DFT results

monoclinic C7H7Br2N (P21/c) by r²SCAN+rVV10 → average QTAIM atomic volume of C 9.5 Å3, average QTAIM atomic volume of H 6.3 Å3, average QTAIM atomic volume of N 16.0 Å3, average QTAIM atomic volume of Br 35.1 Å3
tetragonal Zr4AlAs (P4/mcc) by r²SCAN → formation energy -0.73 eV/atom
monoclinic PtPdNi3 (C2/m) by GGA-PBEsol → D(E) averaged from about 0.4 eV below to about 0.4 eV above E_F 1.479 states/eV per atom, spin polarization near E_F -52.82 %, maximum local spin moment 0.800 μ_B
I-42d ZnGeP2(110) on Ama2 Sr2GeSe4(100) by r²SCAN+rVV10 → work of interfacial separation 0.64 J/m², shortest nearest-neighbor distance across the interface 2.46 Å, interface dipole potential 1.62 eV
monoclinic Ca2AlRhO6 (C2/m) by r²SCAN → average QTAIM atomic volume of Ca 11.2 Å3, average QTAIM atomic volume of Al 3.1 Å3, average QTAIM atomic volume of Rh 9.8 Å3, average QTAIM atomic volume of O 11.9 Å3
Sc2I3Br (C2/m) by r²SCAN+rVV10 → magnetic moment 0.00 Bohr magnetons per atom
Ni2Pd4Te (P4/mmm), double counting: fixed, bands: pbesol, kelvin: 600 by PBEsol+DMFT at 600 K with a fixed double counting, paramagnetic → paramagnetic DMFT band gap 0.0 eV, maximum persistent local magnetic moment along one axis in the paramagnetic state (DMFT) 0.74 μ_B, largest instantaneous local magnetic moment along one axis from DMFT 1.05 μ_B
orthorhombic Zr6O2N (Pnnm) by r²SCAN → average QTAIM atomic volume of Zr 18.2 Å3, average QTAIM atomic volume of O 10.8 Å3, average QTAIM atomic volume of N 12.2 Å3
monoclinic Sc8Ni2Zn (C2/m) by r²SCAN → minimum Sc–Ni interatomic distance 2.54 Å, minimum Sc–Zn interatomic distance 2.95 Å, Sc–Sc nearest-neighbor distance 3.07 Å
orthorhombic Sr3P4(010) covered by L12 ScRh3(110) by r²SCAN+rVV10 → shortest nearest-neighbor distance across the interface 2.19 Å, interface dipole potential 1.65 eV
SrPt2Ga2 (I4/mmm) by r²SCAN → hyperbolic bandwidth 0.00 eV, average interband contribution to Im(ε) in the 800–2500 nm range 37
rock-salt ZnO (Fm-3m), CB electrons by r²SCAN + SOC → Seebeck coefficient α for a doping density of 1e+18/cm³ at 900 K -442 μV K⁻¹, Seebeck coefficient α for a doping density of 1e+19/cm³ at 900 K -249 μV K⁻¹, Seebeck coefficient α for a doping density of 1e+20/cm³ at 900 K -92 μV K⁻¹